[r2SCAN] Sc2Pt4AlSn (Amm2): principal component of the electric field gradient at the aluminum site = -1.06 ×10²¹ V/m², EFG asymmetry parameter η at the Al site = 0.93, magnitude of e²qQ/h at the Al site = 3.77 MHz, frequency of the uppermost Al NQR line = 1.01 MHz, principal component of the electric field gradient at the tin site = 16.2 ×10²¹ V/m², EFG asymmetry parameter η at the Sn site = 0.19
[r2SCAN] V3Pd2Pt3 (Immm): K0 = 198 GPa
[DD-RSH-CAM] BaGa(BO3)F2 (No. 176), point defect Cl_{O}: E(+/−) - E_VBM = 7.61 eV, E_CBM - E(+/−) = 2.08 eV
[r2SCAN+rVV10] 1L-ZrSe3 in contact with ZrSiTe: work of separation without relaxation = 0.324 J m⁻², interlayer distance = 3.36 angstrom, work function Φ of the contact = 4.94 eV, ΔE_vac on adding the sheet = 0.0222 eV
[r2SCAN+rVV10 and r2SCAN] Sr2ScAlSe5 (No. 36): effective longitudinal optical phonon frequency = 25 meV
[r2SCAN with HSE06 band edges] SrCa3Hf4O12 (No. 6), point defect Nb_{Hf}, site 2c at 0.49 0.25 0.96 (remark: further charges may be stable): ZPL for capture of a valence-band hole (initial charge state 0) = 4.42 eV, reorganization energy for hole capture by the q = 0 defect = 1.04 eV, mean phonon energy Eph for capture of a hole by the 0 charge state = 82 meV, lower bound on the electron–phonon coupling strength (Huang–Rhys S) for hole capture at defect charge 0 = 12.6, crossing-point barrier for nonradiative multiphonon hole capture by the center in charge state 0 = 2.75 eV, PL peak position for radiative hole capture by the 0 charge state = 3.38 eV
[r2SCAN with HSE06 band edges] LiGeSe2 (P-1), N on Se's site, site 2i at 0.29 0.78 0.4 (remark: further charges may be stable): E(0/−) - E_VBM = 0.80 eV, E_CBM - E(0/−) = 1.26 eV
[r2SCAN+U] Ge2W9O27 (Cm): net spin moment = 0.00 Bohr magnetons per atom
[HSE06] base-centered orthorhombic (BCO) NiTi, -1.5% biaxial strain in the (001) plane, other dimensions held: minimum optical phonon frequency ω_min at the Γ point (imaginary modes negative) = 168.9 cm⁻¹
[r2SCAN+U] BiCr2SbO8 (Cmmm): Sb 5s orbital occupancy per atom = 0.7, centre of gravity of the occupied Sb 5s states with respect to the top of the valence band = -8.98 eV, Sb 5p orbital occupancy per atom = 1.0, centre of gravity of the occupied Sb 5p states with respect to the top of the valence band = -5.70 eV, O 2p orbital occupancy per atom = 5.0, centre of gravity of the occupied O 2p states with respect to the top of the valence band = -3.46 eV
[HSE06] α-Tl2TeO3 (No. 50): calculated minimum direct band gap = 2.48 eV, calculated E_gap with SO coupling = 2.39 eV, calculated minimum direct band gap with spin-orbit coupling = 2.39 eV
[r2SCAN with HSE06 band edges] Zn3BeS4 (No. 121), point defect S_{Zn}, site 4d at 0 0.5 0.25: FWHM at 300 K of the luminescence from hole capture by a centre of charge -1 = 0.55 eV
[r2SCAN] Sr2CaTaO6 (No. 12): principal component of the electric field gradient at the strontium site = -4.59 ×10²¹ V/m², EFG asymmetry parameter η at the Sr site = 0.46, magnitude of e²qQ/h at the Sr site = 33.8 MHz, frequency of the uppermost Sr NQR line = 5.54 MHz, principal component of the electric field gradient at the calcium site = -1.37 ×10²¹ V/m², EFG asymmetry parameter η at the Ca site = 0.46
[r2SCAN+rVV10] Ba2GeSb4S10 (No. 135), at 300 K: 50% thermal conductivity accumulation frequency at 100 nm grain size = 26 cm⁻¹, 90% thermal conductivity accumulation frequency at 100 nm grain size = 94 cm⁻¹
[r2SCAN + spin-orbit coupling] Ba5SrS6 (C2/m), electrons: S (300 K, doping 1e+18 cm⁻³) = -503 μV/K, S (300 K, doping 1e+19 cm⁻³) = -307 μV/K, S (300 K, doping 1e+20 cm⁻³) = -130 μV/K, S (300 K, doping 1e+21 cm⁻³) = -30 μV/K
[r2SCAN+rVV10 shifted to the HSE06 gap] UBrClF (R3m): refractive index perpendicular to the c axis at 589 nm = 1.99, refractive index n in the crystallographic c direction at λ = 589 nm = 1.90
[r2SCAN] La4Ni5Cu2 (No. 10): modulus of rigidity = 22.3 GPa, tensile modulus = 60.7 GPa, Poisson ratio (ν) = 0.36, calculated density = 7.47 g/cm^3, B = 70.5 GPa, elastic anisotropy (universal index) = 0.68
[r2SCAN] SrPt2P (No. 180): intensity reflection coefficient at 450 nm = 43 %, intensity reflection coefficient at 550 nm = 48 %, intensity reflection coefficient at 633 nm = 50 %, intensity reflection coefficient at 650 nm = 49 %
[r2SCAN] Nb12IrAu3 (Pmmm): intensity reflection coefficient at 450 nm = 65 %, intensity reflection coefficient at 550 nm = 65 %, intensity reflection coefficient at 633 nm = 66 %, intensity reflection coefficient at 650 nm = 66 %
[r2SCAN] UFe2Si2 (No. 139), (001)-oriented surface, top layer a half layer of U, then Si: atom-projected moment m of the U atoms closest to the surface = 2.20 μB
[r2SCAN] AgHg3SbO6 (No. 167): average on-site force constant of Ag = 46 N/m, average on-site force constant of Hg = 215 N/m, average on-site force constant of Sb = 525 N/m, average on-site force constant of O = 196 N/m
[HSE06] CdZn4S5 (No. 44), (100)-oriented surface, 3.8 Å film: surface energy per unit area = 0.34 J m⁻²
[r2SCAN+rVV10] 1L-MoTe2 in contact with MoSi2 (110): work of separation without relaxation = 0.867 J m⁻², interlayer distance = 2.85 angstrom, work function Φ of the contact = 4.18 eV
[r2SCAN] KLiYF5 (No. 14), (010)-oriented surface, top layer Li, then F, F, K, F, F and F: surface energy per unit area = 0.57 J m⁻²
[r2SCAN] ZnIn6Sn2 (No. 12): Zn 3d projected DOS at the Fermi level (states/eV per Zn atom) = 0.008, In 5s projected DOS at the Fermi level (states/eV per In atom) = 0.13, In 5p projected DOS at the Fermi level (states/eV per In atom) = 0.30, Sn 5s projected DOS at the Fermi level (states/eV per Sn atom) = 0.077, Sn 5p projected DOS at the Fermi level (states/eV per Sn atom) = 0.42
[r2SCAN] Ba2Pd5Ge4 (Fmmm): Ba 5d projected DOS at the Fermi level (states/eV per Ba atom) = 0.52, Pd 4d projected DOS at the Fermi level (states/eV per Pd atom) = 0.27, Ge 4s projected DOS at the Fermi level (states/eV per Ge atom) = 0.059, Ge 4p projected DOS at the Fermi level (states/eV per Ge atom) = 0.56
[r2SCAN] Ca3Cu4Sn4 (No. 12): ε″ (interband, 0.5 eV) = 38, ε″ (interband, 0.75 eV) = 30, ε″ (interband, 1 eV) = 23, ε″ (interband, 1.25 eV) = 20, ε″ (interband, 1.5 eV) = 16, ε″ (interband, 2 eV) = 14
[HSE06] CuTi2Sb3 (No. 115), on the lattice of CuTa2Sb3: calculated band gap = 0.00 eV
[r2SCAN] Zn(N3)2 (No. 5): mean Bader charge on zinc atoms = 1.30 e, mean Bader charge on nitrogen atoms = -0.22 e
[r2SCAN] ZnGe0.5Si0.5As2 (No. 122), random alloy: cell volume per atom = 22.0 A^3/atom
[r2SCAN+rVV10] HoMg (111) [Pm-3m] on AlF3 (0001) [R-3c] (remark: this method failed a lab check: work of separation): separation work = 1.75 J m⁻²
[r2SCAN] Na4HF3 (Pm-3m), Li substituting for Na (next to 4 F and 2 H), 1 in 16: substitutional energy = -0.10 eV